Calculated properties

At the PBEsol+D3(BJ) level, BaCdSb2 in P4/nmm shows a formation energy from the elements of -0.7 eV/atom.

According to r2SCAN shifted to the HSE06 gap, Sr11Ge4N6 in P4/nbm has a refractive index in the long-wavelength limit of 3.31, a high-frequency dielectric constant ε_∞ of 11.0, an index of refraction n for 589 nm light of 2.57, a static electronic birefringence of 0.050, a birefringence at a wavelength of 589 nm of 0.175 and a photon energy at which the direct absorption coefficient reaches 1 μm⁻¹ of 0.75 eV.

At the r2SCAN+rVV10 with HSE06 band edges level, monolayer HfSe2 contacted by Ga (010) (remark: this method failed a lab check: a barrier's change between two contacts, against spectra) shows a Schottky barrier height for electrons of 0.219 eV and a Schottky barrier height for holes of 0.917 eV.

According to GW (G0W0@r2SCAN), CdAlSbTe in R3m (on the lattice of ZnAlSbTe) has a calculated band-gap energy of 2.3 eV.

At the DFT-r2SCAN level, CaTiPd6 in P4/mmm shows a rigidity modulus of 50.6 GPa, a modulus of elasticity in tension of 135 GPa, a Poisson's ratio of 0.34, a mass density of 9.47 g/cm^3, a bulk modulus of 138 GPa and a universal anisotropy index A^U of 1.1.

At the DFT-r2SCAN level, brownmillerite Ca2FeGaO5 shows an antiferromagnetic transition temperature of 460 K, a mean-field ordering temperature of 776 K, a paramagnetic Curie–Weiss temperature of -719 K, a total magnon bandwidth W_mag of 88 meV, a maximum magnon velocity of 37 km s⁻¹ and a lowest magnon velocity of 15 km s⁻¹. Experimentally, Ca2FeGaO5 (phase not stated) has a Néel temperature of 315 K.

At the r2SCAN+rVV10 level, P-3m1 BaMg2Bi2(0001) on I4/mmm Ba2ZrO4(001) shows a work of separation W_sep of 1.14 J m-2, a minimum interfacial distance of 1.96 Å and an interface dipole barrier of 3.04 eV.

At the HISS level, CsAcTeSe in R3m (uniaxial strain ε = -0.5% along [11-20]) shows a calculated band-gap energy of 2.9 eV.

At the HSEsol level, Ca2MgAg4Ga3 in P-4m2 shows a D(E) averaged from about 0.2 eV below to about 0.2 eV above E_F of 0.369 states/eV per atom.

At the derived from DFT (r2SCAN) level, palmierite-type Ba3Nb2O8 in R-3m shows a r2SCAN mean-field band gap underlying one-shot GW of 5.27 eV.

At the DFT-r2SCAN level, AgGa5Al4 in C2/m shows a minimum Ga–Al interatomic distance of 2.61 Å and a minimum Ag–Al interatomic distance of 2.65 Å.

At the DFT-r2SCAN level, Al4SiC4 in Pnma (spin-unpolarized) shows a formation energy from the elements of -0.2 eV/atom.

According to DFT-r2SCAN, Mg2CuIn in I4/mmm has an imaginary part of the dielectric constant due to interband transitions at 3 eV of 7.2 and an imaginary part of the dielectric constant due to interband transitions at 5 eV of 2.4.

According to AM05, ZrHgS2 in R-3m has a formation energy from the elements of -1.1 eV/atom.

At the DFT-r2SCAN level, Zr2Au6Al in C2/m shows a C44 of 24.6 GPa, a C55 of 64.5 GPa, a C66 of 11.3 GPa, a C15 of -8.2 GPa, a C25 of 13.7 GPa and a C35 of 2.0 GPa.

At the HSE06 + SOC level, valence-band holes in Sr3Ga2N4 in C2/c shows a S (900 K, doping 1e+18 cm⁻³) of 703 uV/K, a S (900 K, doping 1e+19 cm⁻³) of 505 uV/K, a S (900 K, doping 1e+20 cm⁻³) of 311 uV/K and a S (900 K, doping 1e+21 cm⁻³) of 147 uV/K.